Calculated properties

crystal & symmetry & theory & E$_{hull}$ [meV atom⁻¹] & cohesive energy of the solid [eV atom⁻¹] & D(E$_{F}$) [per eV per atom] & unenhanced Sommerfeld coefficient γ [mJ/(mol K²)] & crystallographic density D$_{x}$ [g/cm3] \\
\hline
LaCu$_{13}$ & Fm-3c, no. 226 & DFT (r2SCAN) & 0.0 & 3.97 & 0.32 & 10.4 & 8.48 \\
Sc$_{2}$NiZnC & P4/mmm, no. 123 & DFT (r2SCAN) & 110 & 4.79 & 0.57 & 6.75 & 4.97 \\